lead(IV) oxide (PbO$_{2}$) (Pnma) | r²SCAN | C44 33.5 GPa | C55 18.6 GPa | C66 77.5 GPa
PtTeBr$_{2}$ (P$\bar{1}$) | r2SCAN+rVV10 | C24 8.3 GPa | C25 1.9 GPa | C26 -15.2 GPa | C34 -3.4 GPa | C35 -1.1 GPa | C36 -4.1 GPa
SrCu$_{2}$GaF$_{8}$ (P$\bar{1}$) | r²SCAN | C11 54.8 GPa | C12 40.0 GPa | C13 39.9 GPa | C22 84.5 GPa | C23 36.1 GPa | C33 90.4 GPa
CuFeSe$_{4}$ (P2/m) | r²SCAN | C11 141 GPa | C12 41.1 GPa | C13 47.8 GPa | C22 90.6 GPa | C23 40.4 GPa | C33 124 GPa
Y$_{2}$GeTe (R$\bar{3}$m) | r2SCAN+rVV10 | C11 122 GPa | C12 33.9 GPa | C13 42.7 GPa | C33 111 GPa | C44 54.7 GPa | C14 17.2 GPa
MgFeB$_{4}$ (Cmmm) | r²SCAN | C11 544 GPa | C12 76.6 GPa | C13 66.3 GPa | C22 517 GPa | C23 67.2 GPa | C33 396 GPa
Sc$_{2}$WFe$_{3}$ (P6$_{3}$/mmc) | r²SCAN | C11 202 GPa | C12 72.2 GPa | C13 90.6 GPa | C33 192 GPa | C44 38.8 GPa
InV(BF$_{4}$)F$_{2}$ (P1) | r2SCAN+U+rVV10 | C24 -0.2 GPa | C25 0.4 GPa | C26 -5.8 GPa | C34 1.5 GPa | C35 -1.5 GPa | C36 0.8 GPa